Compound & Space group & Theory & Result \\
\hline
GaAgV & P4/nmm & PBEsol+DMFT & electronic specific heat coefficient 4.368 mJ/(mol K²) \\
PtRh2Mg6 & P4_2/mnm & r²SCAN & energy above the convex hull 62 meV atom⁻¹; cohesive energy 3.45 eV/atom; density of states at the Fermi level 0.44 per eV per atom; γ_band 9.45 mJ/(mol K²); D_calc 5.95 g/cc; E_form (SOC) -0.458 eV/atom \\
Ga7Te10 & R32 & r2SCAN+rVV10 & Cv(50 K) 189 J/(mol K); Cv(100 K) 314 J/(mol K); Cv(200 K) 389 J/(mol K); Cv(298 K) 408 J/(mol K); Cv(600 K) 420 J/(mol K); Cv(1000 K) 423 J/(mol K) \\
AuTiZr2 & Ama2 & r²SCAN & energy above the convex hull 28 meV atom⁻¹; cohesive energy 5.22 eV/atom; density of states at the Fermi level 0.90 per eV per atom; γ_band 8.44 mJ/(mol K²); D_calc 9.08 g/cc; E_form (SOC) -0.383 eV/atom \\